AlAgGeSe4 (space group No. 82) was studied in r2SCAN+rVV10 and r2SCAN, where its Fröhlich coupling constant α for holes equals 1.02, its polaron binding energy for holes equals 29 meV, its polaron mass for holes equals 1.3 m_e and its mean longitudinal optical phonon energy equals 27 meV.